At the r²SCAN+rVV10 level, platinum sesquisulfide in R-3m, rhombohedral shows a conventional cell volume (hexagonal axes, Z = 6) of 540.0 Å³. At the DFT (PBEsol) level, K2NiH4 in I4/mmm shows a cell volume V of 175.5 Å³ and a number of atoms in the cell of 14.